Computed values

Crystal & Symmetry & System & Functional & Remark & Result & measured \\
\hline
trigonal potassium hexafluororhenate(IV) & No. 164 & - & r2SCAN & - & G 16.5 GPa; elastic modulus (E) 42.6 GPa; Poisson's ratio ν 0.29; density ρ 4.69 g/cm^3; K 33.4 GPa; universal anisotropy index A^U 0.14 & - \\
B2 MgAu & Pm-3m & (110) surface & r2SCAN & - & surface energy per unit area 0.9 J/m2 & - \\
trigonal K$_{3}$Ta$_{2}$BiO$_{9}$ & No. 164 & ε$_{biax}$ = +0.75% in the (0001) plane & MACE-MPA-0 (machine-learned potential) & - & mean atomic volume 14 Å³/atom & - \\
amorphous 58ZrO$_{2}$-23SiO$_{2}$-19TiO$_{2}$ (mol%) & - & - & r²SCAN+rVV10 & a learned potential made the glass & density ρ 4.44 g/cm^3 & - \\
tetragonal Sc$_{2}$Ir$_{5}$P$_{2}$ & No. 123 & - & r2SCAN & - & CIELAB lightness L* 80; a* value 0.00; yellowness (b*) 3; metric chroma C*$_{ab}$ 3 & - \\
orthorhombic Au$_{4}$ZnAl$_{2}$ & No. 55 & - & r2SCAN & - & mean net atomic charge of Au from Bader analysis -1.11 e; mean net atomic charge of Zn from Bader analysis 0.63 e; mean net atomic charge of Al from Bader analysis 1.90 e & - \\
tetragonal C$_{12}$H$_{36}$Br$_{2}$P$_{4}$Tc & No. 121 & - & r²SCAN+rVV10 & - & effective hole mass parallel to the ab plane 11 m₀; c-axis hole mass m$_{h}$,c 8.2 m₀ & - \\
monoclinic CaTlSbBr$_{2}$Cl$_{4}$ & No. 5 & - & HSE06+BSE & - & binding energy E$_{b}$ of the lowest-energy direct exciton 0.822 eV; excitation energy of the lowest-lying bright excitonic state 3.031 eV; real part of the complex refractive index at 589 nm with excitonic effects 2.299 & - \\
tetragonal Li$_{2}$MnSnSe$_{4}$ & No. 82 & - & r2SCAN & - & density ρ 4.09 g/cm^3; E$_{compound}$ − E$_{competing}$ phases -7 meV/atom; cohesive energy E$_{c}$ 3.44 eV/atom & Li2MnSnSe4 (orthorhombic): density = 4.126 g/cm³ (X-ray density) \\
rhombohedral La$_{2}$CoFeO$_{6}$ & No. 148 & calculated at 600 K & r²SCAN+U & - & cubic anharmonicity of the forces at classical thermal amplitudes as a percentage of the harmonic term 20; percent of heat-carrying phonon scattering due to four-phonon processes 26; tunnelling contribution as a percentage of thermal conductivity 35 & - \\
rhombohedral La$_{2}$YGaO$_{6}$ & No. 148 & - & r2SCAN & - & heat of formation -3.3 eV/atom & - \\
monoclinic Ca$_{2}$LuRuO$_{6}$ & No. 14 & - & r2SCAN & - & hole mass along the b-axis 3.1 m₀; valence-band hole effective mass at an angle of 12° to a 4.9 m₀; m$_{h}$ at 12° to the (001) plane normal 8.0 m₀ & - \\